{"compound": "AgSSeTeTlZr", "space_group": "#11", "method": "r2SCAN+rVV10", "quadrupole coupling size (Zr) [MHz]": 14.5, "highest NQR line (Zr) [MHz]": 3.88, "field gradient Vzz (Te) [×10²¹ V/m²]": 20.1, "field gradient's asymmetry (Te)": 0.07, "field gradient Vzz (Se) [×10²¹ V/m²]": 11.3, "field gradient's asymmetry (Se)": 0.38}
{"compound": "rhombohedral NaBiO₃ (0001) on tetragonal SnO₂ (101)", "method": "r2SCAN+rVV10", "work of separation [J/m²]": 0.498, "shortest distance across [Å]": 2.26, "interface dipole [eV]": -1.16}
{"compound": "AsCsGaH", "space_group": "#156", "method": "PBEsol", "formation energy [eV/atom]": -0.38}
{"compound": "Ag₃F₇Fe", "space_group": "#8", "method": "r2SCAN+U", "nearest neighbours (Fe–F) [Å]": 1.91, "nearest neighbours (Ag–F) [Å]": 2.11}
{"compound": "TiTaC2", "space_group": "R-3m", "method": "r2SCAN", "shear modulus [GPa]": 223, "Young's modulus [GPa]": 536, "Poisson ratio": 0.20, "density [g/cm³]": 9.86, "hydrostatic bulk modulus [GPa]": 298, "universal anisotropy index": 0.04}
{"compound": "CH₄LiN₃", "space_group": "#14", "method": "r2SCAN+rVV10", "elastic constant (C44) [GPa]": 27.5, "elastic constant (C55) [GPa]": 18.0, "elastic constant (C66) [GPa]": 21.5, "elastic constant (C15) [GPa]": -0.9, "elastic constant (C25) [GPa]": 3.3, "elastic constant (C35) [GPa]": -7.5}
{"compound": "Mg₂SSe₂Zn", "space_group": "#36", "system": "N-for-Se substitution", "method": "DD-RSH-CAM", "remark": "further charges may be stable", "transition level above valence band (+1/0) [eV]": 0.37, "transition level below conduction band (+1/0) [eV]": 4.02, "transition level above valence band (0/-1) [eV]": 1.26, "transition level below conduction band (0/-1) [eV]": 3.13}
{"compound": "4H-CSi", "system": "Ti-for-Si substitution, 2a (0, 0, 0)", "method": "HSE06", "zero phonon line (hole capture at charge -1) [eV]": 2.95, "relaxation energy (hole capture at charge -1) [eV]": 0.45, "mean phonon energy (hole capture at charge -1) [meV]": 90, "lower bound on the Huang Rhys factor (hole capture at charge -1)": 5.0, "classical barrier to nonradiative capture (hole capture at charge -1) [eV]": 3.46, "emission peak if radiative (hole capture at charge -1) [eV]": 2.50}
{"compound": "Ag₂Ga₂Se₃Te", "space_group": "#5", "method": "HSE06 with spin–orbit coupling", "undoped conductivity over relaxation time (900 K) [×10¹⁸ per Ω m s]": 0.0013}
{"compound": "PPd₄", "space_group": "#6", "method": "PBEsol+DMFT at 600 K with a fixed double counting", "magnetic ions' share of the states at the poorer edge of the gap by DMFT, taken as 0 if there is no gap or a wide band sets it [%]": 0.00}
{"compound": "φ-Al₁₀Mn₃", "system": "(101̄0) slab, top layer 2 Al, then 2 Al and Mn", "method": "r2SCAN", "surface energy [J/m2]": 1.37}
{"compound": "Pd", "space_group": "#139", "method": "r2SCAN", "mean Bader basin volume (Pd) [Å³]": 15.0}